DFT results

orthorhombic Si2N2O, Al diffusing interstitially, 1+ charge state | RPA+ on HSE06's orbitals (remark: this method missed its lab check) | migration barrier along [0 0 1]: 0.63 eV